amorphous Ta0.8Y0.2O2.3 on 4H-SiC was studied in r2SCAN with hybrid band edges (remark: a learned potential made the glass; this method failed a lab check: barrier for electrons), where its barrier height for electrons going from the semiconductor to the insulator equals 0.259 eV.
Within r2SCAN+rVV10 with HSE06 band edges, V(110) in contact with ZrO2(001) (baddeleyite structure) is found to have a φ_Bn of 0.92 eV.
Ni(001) in contact with LaPO4(001) (monazite structure) was studied in r2SCAN+rVV10 with HSE06 band edges, where its φ_Bn equals 3.25 eV.
Within r2SCAN+rVV10 with HSE06 band edges, the monolayer ZrS2/Pt(100) interface (remark: the sheet didn't stay whole; this method failed a lab check: a barrier's change between two contacts, against spectra) is found to have a φ_Bn of 0.737 eV and a φ_Bp of 1.249 eV.
Within r2SCAN+rVV10 with HSE06 band edges, Ni(111) on YAlO3(100) (orthorhombic perovskite structure) is found to have a φ_Bn of 3.34 eV.
Au(001) contact on GaAs(001) with Ga replaced by In at the interface (1.56×10¹⁴ cm⁻²) was studied in r2SCAN (remark: an idealized interface; this method failed its lab check on Si and Ge), where its Schottky barrier height for electrons, φ_Bn equals 0.62 eV and its hole barrier height equals 0.34 eV.
Im-3m Cr(100) on Pnma YF3(010) was studied in r2SCAN+rVV10 with HSE06 band edges (remark: this method failed a lab check: a barrier's change between two metals on one substrate), where its φ_Bn equals 2.73 eV and its φ_Bp equals 7.59 eV.
Cr(110) on Ca-ended CaZrO3(010) (orthorhombic perovskite structure) was studied in r2SCAN+rVV10 with HSE06 band edges, where its φ_Bn equals 1.55 eV.
monoclinic BiVO4(010) contacted by tetragonal Y2BiO2(101) was studied in r2SCAN+rVV10 with HSE06 band edges (remark: this method failed a lab check: a barrier's change between two metals on one substrate), where its φ_Bn equals 0.204 eV and its φ_Bp equals 2.93 eV.
hexagonal K3Sb(0001) contacted by cubic HfW2(111) was studied in r2SCAN+rVV10 with HSE06 band edges (remark: this method failed a lab check: a barrier's change between two metals on one substrate), where its φ_Bn equals -0.402 eV and its φ_Bp equals 1.27 eV.
ReO3-type ScF3(100) contacted by hexagonal TaS2(0001), lattice match 2 was studied in r2SCAN+rVV10 with HSE06 band edges (remark: this method failed a lab check: a barrier's change between two metals on one substrate), where its φ_Bn equals 3.01 eV and its φ_Bp equals 5.79 eV.
Within r2SCAN+rVV10 with HSE06 band edges, B3 AlSb(100) contacted by FeB-type TiB(001) (remark: this method failed a lab check: a barrier's change between two metals on one substrate) is found to have a φ_Bn of 0.548 eV and a φ_Bp of 1.01 eV.
Within r2SCAN with hybrid band edges, the a-La0.6Al0.4O1.09N0.27/GaN heterojunction (remark: a learned potential made the glass; this method failed a lab check: barrier for electrons) is found to have a barrier height for electrons going from the semiconductor to the insulator of 1.793 eV.
Within r2SCAN with HSE06 band edges, the GaP(110)/TiSi2 interface (remark: this method failed a lab check: a barrier's change between two contacts on one III–V crystal; this method failed a lab check: a barrier's change between two nitrides or other such compounds on Si or Ge) is found to have a φ_Bn of 1.03 eV and a φ_Bp of 1.20 eV.
Within r2SCAN with HSE06 band edges, the SiGe(110)/PdCu interface (remark: this method failed its lab check) is found to have a φ_Bn of 0.76 eV and a φ_Bp of 0.27 eV.
Within r2SCAN+rVV10 with HSE06 band edges, cubic RbH(100) contacted by hexagonal WN(10-10) (remark: this method failed a lab check: a barrier's change between two metals on one substrate) is found to have a φ_Bn of 3.44 eV and a φ_Bp of 0.463 eV.
Within r2SCAN+rVV10 with HSE06 band edges, orthorhombic MoO3(100) contacted by cubic SrPd2(110) (remark: this method failed a lab check: a barrier's change between two metals on one substrate) is found to have a φ_Bn of 0.245 eV and a φ_Bp of 2.96 eV.
Within r2SCAN with HSE06 band edges, the Si(001)/CaSi interface, with Ir segregated at the interface (remark: this method failed its lab check) is found to have a φ_Bn of 0.66 eV and a φ_Bp of 0.45 eV.
the SiGe(110)/Ni3B interface was studied in r2SCAN with HSE06 band edges (remark: this method failed its lab check), where its φ_Bn equals 0.71 eV and its φ_Bp equals 0.32 eV.
Within r2SCAN+rVV10 with HSE06 band edges, tetragonal InGaAs2(100) [zincblende (110)] contacted by trigonal TiSe2(0001) (remark: this method failed a lab check: a barrier's change between two metals on one substrate) is found to have a φ_Bn of 0.581 eV and a φ_Bp of -0.0221 eV.
Within r2SCAN+rVV10 with HSE06 band edges, cubic SrTiO3(110) contacted by orthorhombic PtSi(101) (remark: this method failed a lab check: a barrier's change between two metals on one substrate) is found to have a φ_Bn of 0.203 eV and a φ_Bp of 3.13 eV.
trigonal HfS2(0001) contacted by FeB-type TiB(101) was studied in r2SCAN+rVV10 with HSE06 band edges (remark: this method failed a lab check: a barrier's change between two metals on one substrate), where its φ_Bn equals 0.24 eV and its φ_Bp equals 1.61 eV.
bixbyite Gd2O3(110) contacted by cubic YH2(110) was studied in r2SCAN+rVV10 with HSE06 band edges (remark: this method failed a lab check: a barrier's change between two metals on one substrate; 4f levels left out), where its φ_Bn equals 0.932 eV and its φ_Bp equals 4.46 eV.
Within r2SCAN+rVV10 with HSE06 band edges, Pm-3m FeRh(110) on Im-3 IrP3(110) (remark: this method failed a lab check: a barrier's change between two metals on one substrate) is found to have a φ_Bn of 1.06 eV and a φ_Bp of -0.36 eV.